When monoclinic TeSe2 [P2, monoclinic] is calculated with r2SCAN+rVV10, the mean Bader effective charge Q_B of Te is 0.22 e and the mean Bader effective charge Q_B of Se is -0.11 e.

We ran DFT-r2SCAN on monoclinic YbThGe2O7 [C2, monoclinic] and found that its mean Bader effective charge Q_B of Yb is 1.76 e, its mean Bader effective charge Q_B of Th is 2.81 e, its mean Bader effective charge Q_B of Ge is 2.47 e and its mean Bader effective charge Q_B of O is -1.36 e.

When monoclinic RbZnInAs2 [C2/m, monoclinic] is calculated with r2SCAN+rVV10, the mean Bader effective charge Q_B of Rb is 0.78 e, the mean Bader effective charge Q_B of Zn is 0.53 e, the mean Bader effective charge Q_B of In is 0.74 e and the mean Bader effective charge Q_B of As is -1.03 e.

When Sr5YTe6 [C2/m] is calculated with r2SCAN+rVV10, the mean Bader effective charge Q_B of Sr is 1.45 e, the mean Bader effective charge Q_B of Y is 1.81 e and the mean Bader effective charge Q_B of Te is -1.51 e.

We ran DFT-r2SCAN on orthorhombic CrCoNi [Imm2, orthorhombic] and found that its mean Bader effective charge Q_B of Cr is 0.67 e, its mean Bader effective charge Q_B of Co is -0.23 e and its mean Bader effective charge Q_B of Ni is -0.45 e.

When CaPdO(AsO4) [P-1] is calculated with DFT-r2SCAN, the mean Bader effective charge Q_B of Ca is 1.66 e, the mean Bader effective charge Q_B of Pd is 1.29 e, the mean Bader effective charge Q_B of As is 2.79 e and the mean Bader effective charge Q_B of O is -1.15 e.

When orthorhombic Sc4GeCSb [Cmcm, orthorhombic] is calculated with DFT-r2SCAN, the mean Bader effective charge Q_B of Sc is 1.56 e, the mean Bader effective charge Q_B of Ge is -2.09 e, the mean Bader effective charge Q_B of C is -2.27 e and the mean Bader effective charge Q_B of Sb is -1.89 e.

We ran r2SCAN+rVV10 on monoclinic Sc3BrCl7 [Cm, monoclinic] and found that its mean Bader effective charge Q_B of Sc is 1.88 e, its mean Bader effective charge Q_B of Br is -0.68 e and its mean Bader effective charge Q_B of Cl is -0.71 e.

When orthorhombic TaPtSi [Pnma, orthorhombic] is calculated with DFT-r2SCAN, the mean Bader effective charge Q_B of Ta is 1.28 e, the mean Bader effective charge Q_B of Pt is -1.64 e and the mean Bader effective charge Q_B of Si is 0.35 e.

We ran DFT-r2SCAN on Ag2MgTeS4 [Imma] and found that its mean Bader effective charge Q_B of Ag is 0.51 e, its mean Bader effective charge Q_B of Mg is 1.70 e, its mean Bader effective charge Q_B of Te is 1.17 e and its mean Bader effective charge Q_B of S is -0.97 e.

We ran r2SCAN+rVV10 on orthorhombic KH2SCl [Pmma, orthorhombic] and found that its mean Bader effective charge Q_B of K is 0.86 e, its mean Bader effective charge Q_B of H is 0.06 e, its mean Bader effective charge Q_B of S is -0.16 e and its mean Bader effective charge Q_B of Cl is -0.81 e.

We ran DFT-r2SCAN on orthorhombic Sc14ZrAl [Amm2, orthorhombic] and found that its mean Bader effective charge Q_B of Sc is 0.42 e, its mean Bader effective charge Q_B of Zr is -2.75 e and its mean Bader effective charge Q_B of Al is -2.32 e.

We ran r2SCAN+rVV10 on hexagonal Rb6LuS4 [P63mc, hexagonal] and found that its mean Bader effective charge Q_B of Rb is 0.72 e, its mean Bader effective charge Q_B of Lu is 1.82 e and its mean Bader effective charge Q_B of S is -1.48 e.

We ran r2SCAN+U on monoclinic CsMnPO3F3 [P21, monoclinic] and found that its mean Bader effective charge Q_B of Cs is 0.93 e, its mean Bader effective charge Q_B of Mn is 2.00 e, its mean Bader effective charge Q_B of P is 3.90 e, its mean Bader effective charge Q_B of O is -1.51 e and its mean Bader effective charge Q_B of F is -0.77 e.

When orthorhombic Sc2Ni3Ge4 [Cmce, orthorhombic] is calculated with DFT-r2SCAN, the mean Bader effective charge Q_B of Sc is 1.54 e, the mean Bader effective charge Q_B of Ni is -0.40 e and the mean Bader effective charge Q_B of Ge is -0.47 e.

We ran DFT-r2SCAN on tetragonal YMgRh4Al2 [P4/mmm, tetragonal] and found that its mean Bader effective charge Q_B of Y is 1.60 e, its mean Bader effective charge Q_B of Mg is 1.60 e, its mean Bader effective charge Q_B of Rh is -1.58 e and its mean Bader effective charge Q_B of Al is 1.57 e.

When C8H16B2CaN4 [Ccce] is calculated with r2SCAN+rVV10, the mean Bader effective charge Q_B of Ca is 1.60 e, the mean Bader effective charge Q_B of B is 1.79 e, the mean Bader effective charge Q_B of C is 0.56 e, the mean Bader effective charge Q_B of N is -1.34 e and the mean Bader effective charge Q_B of H is -0.27 e.

When primitive tetragonal YRh4B4 is calculated with DFT-r2SCAN, the mean Bader effective charge Q_B of Y is 1.85 e, the mean Bader effective charge Q_B of Rh is -0.35 e and the mean Bader effective charge Q_B of B is -0.12 e.

When monoclinic In2Ge3Br8 [C2/m, monoclinic] is calculated with r2SCAN+rVV10, the mean Bader effective charge Q_B of In is 0.76 e, the mean Bader effective charge Q_B of Ge is 1.00 e and the mean Bader effective charge Q_B of Br is -0.57 e.

When orthorhombic MgCrN2 [Pna21, orthorhombic] is calculated with DFT-r2SCAN, the mean Bader effective charge Q_B of Mg is 1.70 e, the mean Bader effective charge Q_B of Cr is 1.68 e and the mean Bader effective charge Q_B of N is -1.69 e.

When trigonal EuSnTeO6 [P312, trigonal] is calculated with DFT-r2SCAN, the mean Bader effective charge Q_B of Eu is 1.85 e, the mean Bader effective charge Q_B of Sn is 2.54 e, the mean Bader effective charge Q_B of Te is 3.28 e and the mean Bader effective charge Q_B of O is -1.28 e.

We ran DFT-r2SCAN on Cr4Mn2Ga3N3 [C2/c] and found that its mean Bader effective charge Q_B of Cr is 1.10 e, its mean Bader effective charge Q_B of Mn is 0.94 e, its mean Bader effective charge Q_B of Ga is -0.51 e and its mean Bader effective charge Q_B of N is -1.59 e.

We ran DFT-r2SCAN on Y5Rh2Pt2 [Cmce] and found that its mean Bader effective charge Q_B of Y is 1.63 e, its mean Bader effective charge Q_B of Rh is -1.94 e and its mean Bader effective charge Q_B of Pt is -2.14 e.

We ran DFT-r2SCAN on BaMgZn [P21/c] and found that its mean Bader effective charge Q_B of Ba is 1.06 e, its mean Bader effective charge Q_B of Mg is 0.73 e and its mean Bader effective charge Q_B of Zn is -1.79 e.

We ran DFT-r2SCAN on tetragonal Ti5FeCo4 [P4/mmm, tetragonal] and found that its mean Bader effective charge Q_B of Ti is 1.31 e, its mean Bader effective charge Q_B of Fe is -1.29 e and its mean Bader effective charge Q_B of Co is -1.31 e.

When orthorhombic CsCuO [Cmcm, orthorhombic] is calculated with r2SCAN+rVV10, the mean Bader effective charge Q_B of Cs is 0.80 e, the mean Bader effective charge Q_B of Cu is 0.41 e and the mean Bader effective charge Q_B of O is -1.21 e.

When orthorhombic ScTi5Ru6 [Immm, orthorhombic] is calculated with DFT-r2SCAN, the mean Bader effective charge Q_B of Sc is 1.50 e, the mean Bader effective charge Q_B of Ti is 1.44 e and the mean Bader effective charge Q_B of Ru is -1.45 e.

We ran DFT-r2SCAN on CaAsP [C2] and found that its mean Bader effective charge Q_B of Ca is 1.42 e, its mean Bader effective charge Q_B of As is -0.65 e and its mean Bader effective charge Q_B of P is -0.77 e.

When monoclinic Nb3MoO8 [Cm, monoclinic] is calculated with r2SCAN+U, the mean Bader effective charge Q_B of Nb is 2.59 e, the mean Bader effective charge Q_B of Mo is 2.03 e and the mean Bader effective charge Q_B of O is -1.23 e.

When rhombohedral Bi2CuUS6 [R3, rhombohedral] is calculated with r2SCAN+rVV10, the mean Bader effective charge Q_B of Bi is 1.41 e, the mean Bader effective charge Q_B of Cu is 0.58 e, the mean Bader effective charge Q_B of U is 2.14 e and the mean Bader effective charge Q_B of S is -0.92 e.

When Sr2HgSb2 [Cmc21] is calculated with r2SCAN+rVV10, the mean Bader effective charge Q_B of Sr is 1.41 e, the mean Bader effective charge Q_B of Hg is -0.38 e and the mean Bader effective charge Q_B of Sb is -1.22 e.

When monoclinic C10H10CdCl4N2 [C2/c, monoclinic] is calculated with r2SCAN+rVV10, the mean Bader effective charge Q_B of N is -1.36 e, the mean Bader effective charge Q_B of H is 0.23 e, the mean Bader effective charge Q_B of Cd is 1.22 e, the mean Bader effective charge Q_B of C is 0.20 e and the mean Bader effective charge Q_B of Cl is -0.71 e.